When rhombohedral F6 Ni1 Sr1 (space group R$\bar{3}$) is calculated with r²SCAN, harmonic, the lowest zone-center optical phonon frequency from r2SCAN (imaginary modes shown as negative) is 80 cm^-1, the highest q = 0 phonon frequency from the analytic part of the r2SCAN dynamical matrix is 636 cm^-1, the minimum r2SCAN phonon frequency at cell-doubling zone-boundary points (negative if imaginary) is 66 cm^-1, the r2SCAN most negative phonon frequency (0 if no imaginary modes) is 0 cm^-1, the highest lattice vibrational frequency from the r2SCAN meta-GGA is 696 cm^-1 and the mode-averaged phonon frequency ω$_{avg}$ from the r2SCAN meta-GGA is 314 cm^-1.
We ran r²SCAN+rVV10, harmonic on tetragonal Ca1 Rb2 Sn1 Te4 (space group I$\bar{4}$2m) and found that its lowest zone-center optical phonon frequency from r2SCAN (imaginary modes shown as negative) is 50 cm^-1, its highest q = 0 phonon frequency from the analytic part of the r2SCAN dynamical matrix is 202 cm^-1, its minimum r2SCAN phonon frequency at cell-doubling zone-boundary points (negative if imaginary) is -16 cm^-1, its r2SCAN most negative phonon frequency (0 if no imaginary modes) is -16 cm^-1 and its highest lattice vibrational frequency from the r2SCAN meta-GGA is 217 cm^-1.